Calculated properties

r2SCAN+U+rVV10 run on KFeCl4 (Pnna) (remark: without LO-TO splitting) finished: highest Γ-point phonon frequency = 394 cm^-1
r2SCAN+U run on Tl2UBr4F2 (C2/m) finished: NV (300 K) = 1.9e+20 cm⁻³, valence-band separation Ev1 − Ev2 within the VBM spin channel = 0.15 eV, magnitude of the VBM offset between spin channels = 1.02 eV
DFT (r2SCAN) run on Ti2RuO6 (P42/mnm) finished: modulus of rigidity = 103 GPa, modulus of elasticity = 270 GPa
DFT (r2SCAN) run on CuSc2Se4 (Fd-3m) finished: K0 = 69 GPa
r2SCAN with HSE06's shift run on non-crystalline (HfO2)0.51(BaO)0.4(TiO2)0.09 (remark: a learned potential made the glass) finished: calculated Tauc band gap = 4.88 eV, refractive index at 633 nm = 1.942
r2SCAN+rVV10 shifted to the HSE06 gap run on K2CaCdAs2 (P-4m2) finished: refractive index extrapolated to infinite wavelength = 2.68, optical permittivity ε_opt = 7.20, refractive index at 589 nm = 3.12, zero-frequency electronic birefringence Δn(0) = 0.094, birefringence at 589 nm = 0.095, threshold energy for direct absorption of 1 per micrometer = 1.44 eV
DFT (r2SCAN) run on LaCu4 (I4/mmm) finished: hyperbolic window width = 0.00 eV, average interband ε₂ between 800 and 2500 nm = 39
r2SCAN+rVV10 run on C8H3BrS3 (P21/c) finished: me* (10° from [100]) = 1.9 m_e, me* at 10° from the ab-plane normal = 5.5 m_e, electron effective mass along the b axis = 5.9 m_e
DFT (r2SCAN) run on strontium feldspar (SrAl2Si2O8) finished: static dielectric constant κ = 7.3
r2SCAN + spin-orbit coupling run on Ba2DyNbO6 (Fm-3m), electrons finished: maximum PF/τ at 300 K = 36 ×10¹⁰ W/(m K² s), maximum PF/τ at 600 K = 72 ×10¹⁰ W/(m K² s), maximum PF/τ at 900 K = 100 ×10¹⁰ W/(m K² s)
hybrid DFT (HSE06) run on FeCo5Zn2 (I4/mmm), (100)-oriented surface, 5.9 Å thick layer finished: calculated Eg = 0.00 eV
r2SCAN+rVV10 run on film of Fm-3m NdTe(100) on Fm-3m NdSb(100) finished: W_sep = 1.42 J/m^2, closest atomic contact across the interface = 3.13 Å, work function of NdTe minus that of NdSb = -0.920 eV